{"formula": "TiAgAl₂", "sg": "P4/mmm", "xc": "SevenNet-0 (machine-learned potential)", "conventional cell volume (4 atoms) [Å³]": 66.39}
{"formula": "Ti₃CuN", "sg": "Cmcm", "xc": "r²SCAN", "unit cell volume (Z = 4) [Å³]": 260.8}
{"formula": "HfTi₂Mg", "sg": "P4/mmm", "xc": "GGA-PBEsol", "unit-cell volume (Z = 1) [Å³]": 74.19, "volume per atom [Å³]": 18.55}
{"formula": "beta-CdAg₂I₄", "sg": "I4̄2m", "xc": "r²SCAN", "unit cell volume [Å³]": 538.3, "number of atoms in the cell": 14}
{"formula": "Pd3IrCo6", "sg": "Pm", "xc": "GGA-PBEsol", "unit cell volume (10 atoms) [Å³]": 122.8}
{"formula": "Y₃PS₂", "sg": "P3̄m1", "xc": "SevenNet-l3i5 (machine-learned potential)", "unit cell volume [Å³]": 131.0, "number of atoms in the cell": 6}
{"formula": "GeSbTe3", "sg": "R3m", "xc": "r2SCAN+rVV10", "cell volume V (hexagonal axes, Z = 3) [Å³]": 453.6, "volume per atom [Å³]": 30.24}
{"formula": "sodium antimonide (Na₃Sb)", "sg": "Immm", "xc": "PET-MAD-S 1.6 (machine-learned potential)", "unit cell volume [Å³]": 205.8, "number of formula units Z": 2}
{"formula": "TmRu₄B₄", "sg": "I4₁/acd", "xc": "r²SCAN", "cell volume V [Å³]": 822.2, "number of formula units Z": 8, "volume per atom [Å³]": 11.42}
{"formula": "calcium carbonate (CaCO₃)", "sg": "R32", "xc": "GGA-PBEsol", "cell volume V (hexagonal axes) [Å³]": 184.8, "number of atoms in the cell": 15}
{"formula": "AuIn3Te5", "sg": "R3", "xc": "r2SCAN+rVV10", "volume of the conventional unit cell (hexagonal axes, Z = 12) [Å³]": 3673, "volume per atom [Å³]": 34.01}
{"formula": "FeCo₃Ni", "sg": "Cm", "xc": "GGA-PBEsol", "unit cell volume (10 atoms) [Å³]": 105.4}
{"formula": "W₄Se₅Te₃", "sg": "P3m1", "xc": "r2SCAN+rVV10+SOC", "unit cell volume [Å³]": 268.9, "number of formula units Z": 1}
{"formula": "CuNi₃In₂", "sg": "P6̄m2", "xc": "SevenNet-l3i5 (machine-learned potential)", "unit cell volume [Å³]": 96.09, "number of atoms in the cell": 6}
{"formula": "HfNb₃Re₄C₂", "sg": "P4mm", "xc": "r²SCAN", "conventional cell volume [Å³]": 143.1, "number of formula units Z": 1}
{"formula": "bismuth bromide (BiBr₃)", "sg": "Immm", "xc": "r2SCAN+D4", "unit cell volume [Å³]": 280.2, "number of atoms in the cell": 8}